NaSn2IBr4 in C2/m, no. 12 | r2SCAN+rVV10 | average Bader charge of Na 0.87 e | average Bader charge of Sn 1.16 e | average Bader charge of I -0.54 e | average Bader charge of Br -0.66 e
barium strontium manganese chloride (BaSr2MnCl8) in P2/m, no. 10 | r2SCAN+U+rVV10 | average Bader charge of Ba 1.63 e | average Bader charge of Sr 1.64 e | average Bader charge of Mn 1.48 e | average Bader charge of Cl -0.80 e
cesium scandium gallium sulfide (Cs2ScGaS4) in Fddd, no. 70 | r2SCAN+rVV10 | average Bader charge of Cs 0.83 e | average Bader charge of Sc 1.76 e | average Bader charge of Ga 1.22 e | average Bader charge of S -1.16 e
lutetium copper zirconium sulfide (LuCuZrS4) in Imma, no. 74 | r²SCAN | average Bader charge of Lu 1.96 e | average Bader charge of Cu 0.63 e | average Bader charge of Zr 2.17 e | average Bader charge of S -1.19 e
yttrium nickel gallium germanide (Y2NiGaGe5) in Amm2, no. 38 | r²SCAN | average Bader charge of Y 1.67 e | average Bader charge of Ni -0.69 e | average Bader charge of Ga 0.21 e | average Bader charge of Ge -0.57 e
platinum ruthenium oxide (PtRu2O6) in P-3m1, no. 164 | r²SCAN | average Bader charge of Pt 1.68 e | average Bader charge of Ru 1.80 e | average Bader charge of O -0.88 e
CoAl2 intermetallic in Fddd, no. 70 | r²SCAN | average Bader charge of Co -3.24 e | average Bader charge of Al 1.62 e
CsY(BH4)4 in I41/a, no. 88 | r²SCAN | average Bader charge of Cs 0.91 e | average Bader charge of Y 2.11 e | average Bader charge of B 1.77 e | average Bader charge of H -0.63 e
ordered ScIn0.25Ga0.75 in Pmm2, no. 25 | r²SCAN | average Bader charge of Sc 1.49 e | average Bader charge of In -1.47 e | average Bader charge of Ga -1.50 e
lanthanum manganese boride (LaMn4B4) in P2/c, no. 13 | r²SCAN | average Bader charge of La 1.52 e | average Bader charge of Mn 0.52 e | average Bader charge of B -0.90 e
Zr3RhPt2Zn3 intermetallic in P-62m, no. 189 | r²SCAN | average Bader charge of Zr 1.70 e | average Bader charge of Rh -1.14 e | average Bader charge of Pt -1.89 e | average Bader charge of Zn -0.07 e
CoCl2·4H2O in P21/c | r2SCAN+U+rVV10 | average Bader charge of Co 1.43 e | average Bader charge of O -1.25 e | average Bader charge of H 0.63 e | average Bader charge of Cl -0.73 e
Pd9In2Te in P4/mmm | r²SCAN | average Bader charge of Pd -0.23 e | average Bader charge of In 0.84 e | average Bader charge of Te 0.39 e
Ti4MnCo intermetallic in P4/mmm, no. 123 | r²SCAN | average Bader charge of Ti 0.62 e | average Bader charge of Mn -0.86 e | average Bader charge of Co -1.49 e
Ca4RhAu intermetallic in P4/mmm, no. 123 | r²SCAN | average Bader charge of Ca 1.24 e | average Bader charge of Rh -2.69 e | average Bader charge of Au -2.26 e
Pd3Bi intermetallic in Pmmn, no. 59 | r²SCAN | average Bader charge of Pd -0.21 e | average Bader charge of Bi 0.63 e
ErSI in Pmmn | r2SCAN+rVV10 | average Bader charge of Er 1.96 e | average Bader charge of S -1.32 e | average Bader charge of I -0.64 e
calcium palladium gold silicide (CaPdAuSi2) in I-4m2, no. 119 | r²SCAN | average Bader charge of Ca 1.43 e | average Bader charge of Pd -0.69 e | average Bader charge of Au -1.04 e | average Bader charge of Si 0.15 e
yttrium platinum germanide (Y3Pt2Ge4) in C2/m, no. 12 | r²SCAN | average Bader charge of Y 1.80 e | average Bader charge of Pt -1.57 e | average Bader charge of Ge -0.57 e
Co2ZnAl intermetallic in Fm-3m, no. 225 | r²SCAN | average Bader charge of Co -1.00 e | average Bader charge of Zn 0.12 e | average Bader charge of Al 1.89 e
thallium lead cerium telluride (Tl3Pb2CeTe6) in C2/m, no. 12 | r2SCAN+rVV10 | average Bader charge of Tl 0.47 e | average Bader charge of Pb 0.75 e | average Bader charge of Ce 1.66 e | average Bader charge of Te -0.76 e
radium hafnium sulfide (Ra2HfS4) in I4/mmm, no. 139 | r2SCAN+rVV10 | average Bader charge of Ra 1.55 e | average Bader charge of Hf 2.25 e | average Bader charge of S -1.34 e
MnCoGa2 intermetallic in I4/mmm, no. 139 | r²SCAN | average Bader charge of Mn 0.48 e | average Bader charge of Co -0.26 e | average Bader charge of Ga -0.11 e
Mg4CuAg3 in P4/mmm | r²SCAN | average Bader charge of Mg 1.55 e | average Bader charge of Cu -1.62 e | average Bader charge of Ag -1.53 e
Pd6ZnAs2 in C2/m | r²SCAN | average Bader charge of Pd -0.15 e | average Bader charge of Zn 0.61 e | average Bader charge of As 0.16 e
Rb2Pb2Te2Se in C2/m, no. 12 | r2SCAN+rVV10 | average Bader charge of Rb 0.80 e | average Bader charge of Pb 0.69 e | average Bader charge of Te -0.92 e | average Bader charge of Se -1.15 e
barium tin telluride (Ba3SnTe4) in P4/mmm, no. 123 | r2SCAN+rVV10 | average Bader charge of Ba 1.39 e | average Bader charge of Sn 0.75 e | average Bader charge of Te -1.23 e
Y2MgCu2 intermetallic in Cmmm, no. 65 | r²SCAN | average Bader charge of Y 1.45 e | average Bader charge of Mg 0.26 e | average Bader charge of Cu -1.58 e
francium platinum fluoride (Fr2PtF6) in P-3m1, no. 164 | r²SCAN | average Bader charge of Fr 0.96 e | average Bader charge of Pt 2.00 e | average Bader charge of F -0.65 e
Y5RhPt2 intermetallic in Pbam, no. 55 | r²SCAN | average Bader charge of Y 1.54 e | average Bader charge of Rh -2.68 e | average Bader charge of Pt -2.52 e
Cu6AmO8Cl in Fm-3m, no. 225 | r2SCAN+U | average Bader charge of Cu 1.19 e | average Bader charge of Am 2.41 e | average Bader charge of Cl -0.78 e | average Bader charge of O -1.10 e
DyMn2 in Fd-3m | r²SCAN | average Bader charge of Dy 1.25 e | average Bader charge of Mn -0.62 e